Simulation summary

compound; symmetry; functional; ⟨V_Bader⟩(Y) [Å3]; ⟨V_Bader⟩(Ru) [Å3]; ⟨V_Bader⟩(Sn) [Å3]; ⟨V_Bader⟩(C) [Å3]
Y2RuSnC; P4/mmm; DFT (r2SCAN); 15.2; 22.4; 32.9; 13.1